Simulation summary

SevenNet-0 (machine-learned potential) run on TaNbSe₈ (P422, #89) finished: unit cell volume = 234.8 Å³, number of formula units Z = 1, volume per atom = 23.48 Å³
r2SCAN+rVV10 run on NiBSb₂ (Cmmm, #65) finished: unit cell volume = 1452 Å³, number of formula units Z = 20
r²SCAN run on YMnSn₂ (Pbam, #55) finished: unit cell volume = 1112 Å³, number of formula units Z = 12
PET-MAD-S 1.6+D3(BJ) (machine-learned potential) run on HfZrGeSiO₈ (I-4, #82) finished: unit cell volume = 240.3 Å³, number of formula units Z = 2, volume per atom = 10.01 Å³
PET-OMat-S (machine-learned potential) run on Cs₂AgSbCl₆ double perovskite (Fm-3m, #225) finished: unit cell volume = 1274 Å³, number of formula units Z = 4
r²SCAN run on V6CrRu (P4/mmm) finished: unit cell volume (Z = 1) = 103.3 Å³
r2SCAN+U run on V₂Si₄O₁₃ (C2, #5) finished: unit cell volume (38 atoms) = 588.6 Å³
SevenNet-l3i5 (machine-learned potential) run on Al₅Sb₄As (R3m, #160) finished: unit cell volume (hexagonal axes, 30 atoms) = 870.1 Å³